Simulation summary

Formula & Space group & Theory & Result \\
\hline
cubic Er$_4$Rh$_7$Ge$_6$ & Im$\bar{3}$m & r2SCAN & cell volume V 570.9 Å³; number of atoms in the cell 34 \\
tetragonal W$_2$GeSi$_3$ & P4mm & r2SCAN & volume of the unit cell (6 atoms) 82.91 Å³ \\
Mn2WO7 & P21/c & r²SCAN+U+rVV10 & cell volume V (80 atoms) 807.2 Å³ \\
monoclinic EuGe$_2$I$_6$ & C2/m & r²SCAN+rVV10 & conventional cell volume 692.3 Å³; number of atoms in the cell 18; volume per atom 38.46 Å³ \\
Cs2InF5 & P4/mmm & r2SCAN & unit cell volume (Z = 1) 188.6 Å³; volume per atom 23.58 Å³ \\
orthorhombic GaAlPBi & Pmm2 & PET-MAD-S 1.6 (machine-learned potential) & conventional cell volume (4 atoms) 103.1 Å³; volume per atom 25.76 Å³ \\
rhombohedral ScZrPS & R3m & r2SCAN & cell volume V (hexagonal axes) 220.2 Å³; number of atoms in the cell 12 \\
tetragonal Hf$_2$ZrGeO$_8$ & I$\bar{4}$2m & PBE0 & unit cell volume (Z = 2) 259.9 Å³ \\
CaCoAlSi2 & I-4m2 & PBEsol & unit cell volume 158.7 Å³; number of formula units Z 2 \\
rhombohedral Hf$_2$Ti$_2$CN$_3$ & R$\bar{3}$m & PET-MAD-S 1.6 (machine-learned potential) & unit cell volume (hexagonal axes) 259.7 Å³; number of formula units Z 3 \\
trigonal SrFeAlGe$_2$ & P3m1 & r2SCAN & volume of the unit cell 112.2 Å³; number of atoms in the cell 5 \\
tetragonal Pd$_6$GeSi$_5$ & P4mm & PBEsol & cell volume V (Z = 1) 170.5 Å³ \\
monoclinic MnS$_2$O$_7$ & C2 & r²SCAN+U & unit cell volume (20 atoms) 259.8 Å³ \\
tetragonal BaCu$_2$Sn$_2$ & I4/mmm & r2SCAN & unit cell volume 239.3 Å³; number of formula units Z 2 \\
cubic cesium metatantalate & - & r2SCAN & cell volume V 69.43 Å³; number of formula units Z 1; volume per atom 13.89 Å³ \\
tetragonal Ba$_2$CoAgN & P4/mmm & LDA & volume of the unit cell (Z = 1) 110.1 Å³ \\
trigonal La$_2$Se$_3$ (dilanthanum triselenide) & P$\bar{3}$m1 & LDA & unit cell volume 140.3 Å³; number of formula units Z 1 \\
tetragonal K$_2$ScH$_5$ & P4/mmm & LDA & cell volume (Z = 1) 142.4 Å³; volume per atom 17.80 Å³ \\
Ta2Mo3 & P4/mmm & PET-OMAD-S (machine-learned potential) & conventional cell volume (10 atoms) 161.2 Å³ \\
Ba2ZnZrS5 & Pnma & r2SCAN & unit cell volume (36 atoms) 955.1 Å³ \\
tetragonal Sc$_4$GeSe$_3$ & I4/mmm & r2SCAN & cell volume 328.6 Å³; number of atoms in the cell 16 \\
L12 FePd$_3$ & - & HSE06 & volume of the conventional unit cell 57.92 Å³; number of formula units Z 1 \\
tetragonal Zr$_2$Ta$_3$Cl$_2$ & P$\bar{4}$m2 & PBE & unit-cell volume (7 atoms) 164.3 Å³ \\
hexagonal RaO (radium oxide) & P6$_3$/mmc & r2SCAN & cell volume 90.67 Å³; number of formula units Z 2 \\
orthorhombic YCoO$_3$ (yttrium orthocobaltite) & Pnma & r2SCAN & unit cell volume 204.4 Å³; number of formula units Z 4 \\
orthorhombic Cd$_2$ZnSe$_2$S & Cmc2$_1$ & r²SCAN+rVV10 & conventional cell volume (24 atoms) 601.2 Å³ \\
stannite Cu$_2$HgGeS$_4$ & I$\bar{4}$2m & r²SCAN+rVV10 & unit cell volume (16 atoms) 313.9 Å³ \\
orthorhombic MnFe$_2$Ge$_2$ & Pmma & r2SCAN & unit cell volume 140.8 Å³; number of atoms in the cell 10 \\
tetragonal SrCuS$_2$ & P4/nmm & r2SCAN & volume of the conventional unit cell 169.2 Å³; number of formula units Z 2; volume per atom 21.15 Å³ \\
ZrTiSe & P4/nmm & r2SCAN & unit-cell volume (Z = 2) 119.5 Å³ \\
cubic barium metatitanate & Pm$\bar{3}$m & r2SCAN & unit cell volume (Z = 1) 63.71 Å³ \\
hexagonal Au$_3$Zn & P6$_3$/mmc & vdW-DF-cx & unit cell volume (Z = 2) 133.0 Å³; volume per atom 16.62 Å³ \\